Calculated properties

Calculations on Si$_3$C$_2$Ge (space group No. 119) with LDA yield a unit-cell volume (12 atoms) of 155.8 Å³.
Calculations on beta-magnesium arsenide with r²SCAN yield a cell volume of 105.3 Å³ and a number of formula units Z of 1.
Calculations on InCu$_3$O$_2$ (space group No. 166) with MACE-MPA-0 (machine-learned potential) yield a unit cell volume (hexagonal axes) of 287.7 Å³ and a number of atoms in the cell of 18.
Calculations on In$_4$PSb$_3$ (space group No. 160) with PET-OMat-S (machine-learned potential) yield a unit cell volume (hexagonal axes) of 814.6 Å³ and a number of formula units Z of 3.
Calculations on vanadium monotelluride (space group No. 63) with PBEsol yield a unit cell volume (Z = 4) of 165.4 Å³ and a volume per atom of 20.68 Å³.
Calculations on CaZn$_3$O$_4$ (space group No. 160) with PBEsol yield a unit cell volume (hexagonal axes, Z = 3) of 311.4 Å³ and a volume per atom of 12.97 Å³.
Calculations on diphosphorus triselenide (space group No. 164) with r²SCAN+D3(BJ) yield a volume of the unit cell (Z = 1) of 104.8 Å³.
With LDA, we obtain for Pb$_4$Se$_3$Te (space group No. 44) a conventional cell volume of 562.1 Å³ and a number of formula units Z of 2.
With r²SCAN, we obtain for HfTi$_2$O$_6$ (space group No. 136) a conventional cell volume of 199.6 Å³, a number of atoms in the cell of 18 and a volume per atom of 11.09 Å³.
With r²SCAN, we obtain for KMnAs (space group No. 129) a cell volume V (Z = 2) of 148.6 Å³.
With r²SCAN, we obtain for Pr$_2$Cu$_4$As$_5$ (space group No. 139) a unit cell volume of 415.1 Å³ and a number of formula units Z of 2.
Calculations on BiIn$_2$O$_3$F$_3$ (space group No. 13) with r²SCAN yield a volume of the unit cell of 499.7 Å³, a number of formula units Z of 4 and a volume per atom of 13.88 Å³.
Calculations on RuPdGe (space group P4/nmm) with SevenNet-0 (machine-learned potential) yield a conventional cell volume of 91.59 Å³ and a number of formula units Z of 2.
With Stillinger-Weber (force field), we obtain for Cd$_3$SeTe$_2$ (space group No. 156) a cell volume (Z = 1) of 190.8 Å³.
With OFR2, we obtain for Ta$_2$HfSi$_2$C$_5$ (space group No. 156) a cell volume V of 129.5 Å³ and a number of atoms in the cell of 10.
With PET-OMat-S (machine-learned potential), we obtain for MnCoP (space group No. 189) a conventional cell volume (9 atoms) of 101.8 Å³.
Calculations on Fe$_{13}$Ge$_2$ (space group No. 12) with r²SCAN yield a conventional cell volume of 357.6 Å³, a number of atoms in the cell of 30 and a volume per atom of 11.92 Å³.
Calculations on K$_2$CdO$_2$ (space group No. 60) with r²SCANh yield a cell volume (20 atoms) of 379.6 Å³.
With r²SCAN+rVV10, we obtain for 4H-SnS2 (space group P63mc) a unit cell volume (6 atoms) of 137.9 Å³.
Calculations on carbon dioxide (space group No. 60) with HSE06+D3 yield a volume of the unit cell (12 atoms) of 185.6 Å³.
With r²SCAN, we obtain for HfVN2 (space group R-3m) a conventional cell volume (hexagonal axes, Z = 3) of 122.0 Å³ and a volume per atom of 10.17 Å³.
With PBE, we obtain for Cu3In3N2Bi2 (space group P4mm) a cell volume (10 atoms) of 201.1 Å³ and a volume per atom of 20.11 Å³.
With r²SCAN+D3(BJ), we obtain for zinc-blende GaN (space group F-43m) a cell volume of 92.86 Å³ and a number of formula units Z of 4.
Calculations on PdSnGe (space group No. 216) with r²SCAN yield a cell volume V of 245.3 Å³ and a number of atoms in the cell of 12.
With PBEsol+D3, we obtain for SnZnTe$_2$ (space group No. 156) a unit-cell volume (Z = 2) of 255.2 Å³.
With LDA, we obtain for graphite (carbon) (space group No. 194) a volume of the conventional unit cell of 34.26 Å³ and a number of atoms in the cell of 4.
Calculations on CoCu$_2$Ni (space group No. 65) with EAM (force field) yield a volume of the unit cell of 91.07 Å³, a number of atoms in the cell of 8 and a volume per atom of 11.38 Å³.
With PET-OMat-S (machine-learned potential), we obtain for AlMoN2 (space group P-3m1) a unit cell volume of 37.25 Å³, a number of formula units Z of 1 and a volume per atom of 9.312 Å³.
With PET-OMat-S (machine-learned potential), we obtain for Ta$_5$Ge (space group No. 10) a unit-cell volume of 106.5 Å³, a number of atoms in the cell of 6 and a volume per atom of 17.75 Å³.
With PBEsol, we obtain for PbHg$_3$Te$_4$ (space group No. 160) a unit cell volume (hexagonal axes, Z = 3) of 893.7 Å³.
Calculations on Si$_3$GeO$_8$ (space group No. 148) with PBE yield a cell volume V (hexagonal axes) of 287.4 Å³, a number of formula units Z of 3 and a volume per atom of 7.985 Å³.
Calculations on La2RhIrB2 (space group P21) with r²SCAN yield a conventional cell volume (12 atoms) of 229.8 Å³.